formula & space group & system & functional & Sommerfeld coefficient [mJ/(mol K²)] \\
\hline
NiZnAs & P4/nmm & - & PBEsol+DMFT & 3.420 \\
TiAlCo$_4$ & F-43m & - & PBEsol+DMFT & 27.000 \\
IrCo2Pt & P4/nmm & (100) surface, 7.4 Å film & PBEsol+DMFT & 45.80 \\
Ti2C & P-3m1 & - & PBEsol+DMFT & 4.839 \\
Mo$_4$Al$_3$Pt & Fmm2 & - & PBEsol+DMFT & 12.600 \\
Mg2YFe2 & I4/mmm & - & PBEsol+DMFT & 130.15 \\
LuNiIn$_2$ & Cmcm & - & PBEsol+DMFT & 4.100 \\
Zr$_2$Co$_2$Zn & C2/m & - & PBEsol+DMFT & 12.830 \\
VTiSiC$_3$ & P3m1 & - & PBEsol+DMFT & 8.034 \\
La$_3$Rh$_2$CdGa$_2$ & Amm2 & at the lattice parameters of La$_3$Rh$_2$InGa$_2$ & PBEsol+DMFT & 13.888 \\
Ta$_5$VCN$_5$ & P3m1 & - & PBEsol+DMFT & 6.78 \\
CaNi$_2$PtAl$_2$ & Cmmm & - & PBEsol+DMFT & 5.868 \\